Computed values

Task: estimate the r2SCAN+rVV10 result for Cd(CH4N2S)2(SCN)2·2H2O (space group P-1).
Answer: hull distance 88 meV per atom, cohesive energy of the solid 4.05 eV atom⁻¹ and density 2.06 g/cm3

Task: estimate the r2SCAN+rVV10 result for C₂₁H₁₄ClNO (space group P1̄, no. 2).
Answer: hull distance 233 meV per atom, cohesive energy of the solid 5.39 eV atom⁻¹ and density 1.45 g/cm3

Q: What does r2SCAN+rVV10 give for ordered Rb₀.₅K₁.₅S (space group P4̄m2, no. 115)?
A: The hull distance is 17 meV per atom, the cohesive energy of the solid is 2.88 eV atom⁻¹ and the density is 2.14 g/cm3.

Task: estimate the r2SCAN+U result for Cd₂Ga₃CrO₈ (space group R3̄m, no. 166).
Answer: hull distance 0.0 meV per atom and density 6.37 g/cm3

Task: estimate the r2SCAN+rVV10 result for CsK₄CuAs₂ (space group P6₃/mmc, no. 194).
Answer: hull distance 5 meV per atom, cohesive energy of the solid 2.30 eV atom⁻¹ and density 3.08 g/cm3

Q: What does r²SCAN give for LaNpO2S (space group P3m1)?
A: The hull distance is 5 meV per atom, the cohesive energy of the solid is 6.69 eV atom⁻¹, the density is 7.68 g/cm3 and the ΔE_f with SOC is -3.266 eV atom⁻¹.

Q: What does r2SCAN+rVV10 give for chalcopyrite MgSnAs2 (space group I-42d)?
A: The hull distance is 0.0 meV per atom, the cohesive energy of the solid is 3.25 eV atom⁻¹, the density is 4.44 g/cm3 and the ΔE_f with SOC is -0.400 eV atom⁻¹.

Task: estimate the r²SCAN result for SrBi₂PdO₆ (space group R3, no. 146).
Answer: hull distance 126 meV per atom, cohesive energy of the solid 4.10 eV atom⁻¹, density 7.86 g/cm3 and ΔE_f with SOC -1.267 eV atom⁻¹

Task: estimate the r²SCAN result for Pb₂HgO₂BrCl (space group Cm, no. 8).
Answer: hull distance 2 meV per atom, cohesive energy of the solid 3.16 eV atom⁻¹, density 7.83 g/cm3 and ΔE_f with SOC -1.017 eV atom⁻¹

Q: What does r²SCAN give for SrLa2O4 (space group Pnma)?
A: The hull distance is 43 meV per atom, the cohesive energy of the solid is 6.44 eV atom⁻¹ and the density is 6.11 g/cm3.

Task: estimate the r2SCAN+rVV10 result for Ag2HgSiTeSe3 (space group Cm).
Answer: hull distance 51 meV per atom, cohesive energy of the solid 3.05 eV atom⁻¹, density 6.36 g/cm3 and ΔE_f with SOC -0.237 eV atom⁻¹

Task: estimate the r2SCAN+rVV10 result for CsGdCl₄ (space group P1̄, no. 2).
Answer: hull distance 13 meV per atom, cohesive energy of the solid 4.33 eV atom⁻¹ and density 3.97 g/cm3

Task: estimate the r2SCAN+U result for Al2CrF9 (space group P-3m1).
Answer: hull distance 25 meV per atom and density 3.11 g/cm3

Task: estimate the r²SCAN result for K2Au(IO3)5 (space group Cmc21).
Answer: hull distance 0.0 meV per atom, cohesive energy of the solid 2.94 eV atom⁻¹, density 4.87 g/cm3 and ΔE_f with SOC -0.578 eV atom⁻¹

Task: estimate the r²SCAN result for NdBi(PO₄)₂ (space group I4̄m2, no. 119) (remark: 4f levels left out).
Answer: hull distance 24 meV per atom, density 5.74 g/cm3 and ΔE_f with SOC -2.607 eV atom⁻¹

Q: What does r2SCAN+U give for CuFeCm₂O₆ (space group P2₁/c, no. 14)?
A: The hull distance is 26 meV per atom, the density is 10.2 g/cm3, the net magnetisation is 3 μB per formula unit and the ΔE_f with SOC is -2.423 eV atom⁻¹.